Q: What does PBEsol give for orthorhombic Sr₃NAs [Pnma, orthorhombic]?
A: The unit cell volume is 515.8 Å³ and the number of formula units Z is 4.

Task: estimate the PBE+D3(BJ) result for rhombohedral Bi₂STe₂ [R3m, rhombohedral].
Answer: unit cell volume (hexagonal axes, Z = 3) 458.0 Å³

Task: estimate the r2SCAN result for tetragonal Mn₄TaHf₃ [P4/mmm, tetragonal].
Answer: unit cell volume 130.6 Å³, number of atoms in the cell 8 and volume per atom 16.32 Å³

Q: What does PBEsol give for orthorhombic GaIn₂BSb₄ [Pmm2, orthorhombic]?
A: The unit cell volume (8 atoms) is 226.6 Å³ and the volume per atom is 28.32 Å³.

Q: What does rSCAN give for zinc blende lithium fluoride?
A: The unit cell volume is 79.75 Å³, the number of atoms in the cell is 8 and the volume per atom is 9.969 Å³.

Q: What does r2SCAN give for hexagonal diamond Si [P63/mmc]?
A: The unit cell volume (4 atoms) is 80.88 Å³ and the volume per atom is 20.22 Å³.

Q: What does EAM (force field) give for D024 Pd₃Ti [P6₃/mmc, hexagonal]?
A: The unit cell volume is 252.2 Å³ and the number of atoms in the cell is 16.

Q: What does vdW-DF-C09 give for FeSnS3 [R3m] (remark: not the ground state)?
A: The unit cell volume (hexagonal axes) is 275.6 Å³ and the number of formula units Z is 3.

Task: estimate the HSE06 result for Cr5B3 [I4/mcm].
Answer: unit cell volume (Z = 4) 321.6 Å³

Q: What does RPBE give for cubic perovskite KNiF3 [Pm-3m]?
A: The unit cell volume (5 atoms) is 70.26 Å³ and the volume per atom is 14.05 Å³.

Task: estimate the r2SCAN result for CoGaAl [Cc].
Answer: unit cell volume 303.6 Å³ and number of atoms in the cell 24

Task: estimate the HISS result for orthorhombic NiCoAu₂Ca₂P₄ [C222, orthorhombic] (remark: doubtful: the cell isn't fully relaxed).
Answer: unit cell volume 333.8 Å³ and number of atoms in the cell 20

Task: estimate the PBEsol result for cubic cesium tin bromide.
Answer: unit cell volume (Z = 1) 193.1 Å³ and volume per atom 38.61 Å³

Task: estimate the r2SCAN+rVV10 result for orthorhombic AlZnCsF₆ [Imma, orthorhombic].
Answer: unit cell volume (Z = 4) 511.2 Å³ and volume per atom 14.20 Å³

Task: estimate the HSE06 result for TaZn3 [P-6m2].
Answer: unit cell volume 63.93 Å³ and number of formula units Z 1

Q: What does r2SCAN give for monoclinic Al₂RhRu₂Nb [P2/m, monoclinic]?
A: The unit cell volume is 85.23 Å³ and the number of formula units Z is 1.